Compound & Symmetry & System & experimental value & Functional & Remark & Formation energy [eV/atom] \\
\hline
Rb$_2$ClF·2H$_2$O & Pmm2 & - & - & r2SCAN & - & -1.62 \\
LaRu$_2$Ge$_2$ (lanthanum ruthenium germanide) & I4/mmm & - & - & WC & - & -0.69 \\
Eu2BN2I & P21/m & - & - & r2SCAN & - & -1.48 \\
Ti$_3$MoRh$_2$ intermetallic & P4/mmm & - & - & HSE06 & doubtful: it includes the strain energy of another functional's geometry & -0.74 \\
MnNi$_2$Ir intermetallic & P4/mmm & - & - & r2SCAN & - & -0.17 \\
Fe$_4$MnSiB$_2$ & C2/m & - & - & r2SCAN & - & -0.30 \\
TlGdTe2 & R-3m & - & - & r²SCAN+rVV10 & - & -1.22 \\
Rb$_2$SnH$_6$ (rubidium tin hydride) & Fm$\bar{3}$m & - & - & r2SCAN & - & -0.07 \\
Cs$_4$UO$_5$ (cesium uranium oxide) & I4/m & - & - & r2SCAN & - & -2.33 \\
CrCo$_5$Ir$_6$ intermetallic & Immm & - & - & r2SCAN & - & 0.01 \\
Hf$_2$ZrS$_2$Se$_4$ & P3m1 & - & - & HSE06+D3(BJ) & - & -1.65 \\
C$_{16}$H$_{12}$F$_5$NO$_2$ & P2$_1$ & - & - & r²SCAN+rVV10 & - & -0.41 \\
Cu$_2$O$_3$H$_3$Cl & Pnma & - & formation enthalpy = -396.2 kcal/mol for Cu4Cl2(OH)6 (atacamite) & r2SCAN & - & -0.92 \\
Cs2SnSe3 & C2/m & - & - & r2SCAN & - & -1.11 \\
Ga2SiTe & I-42d & - & - & HSE06+D3 & - & -0.16 \\
VRhPdAu intermetallic & P4mm & - & - & r2SCAN & - & -0.24 \\
SnSiO$_4$ & P312 & P312 ordering, 88% unlike pairs & - & HSE06 & - & -2.15 \\
GaHgAsBr$_2$ & Fddd & - & - & r²SCAN+rVV10 & - & -0.58 \\
Tl2InPaS4 & P2/m & - & - & r²SCAN+rVV10 & - & -1.00 \\
ZrBaTeO$_6$ & P$\bar{3}$1c & - & - & r²SCAN+rVV10 & - & -2.58 \\
BaAuSb (barium gold antimonide) & P6$_3$/mmc & - & - & PBEsol & - & -0.93 \\
Ag$_3$SbO$_4$ & P$\bar{4}$3n & - & - & HSE06 & - & -0.53 \\
Tm$_2$S$_3$ (thulium sulfide) & Ia$\bar{3}$ & - & - & r²SCAN0 & - & -2.50 \\
MnFe$_4$Co$_2$Ni intermetallic & I4/mmm & - & - & r2SCAN & - & -0.07 \\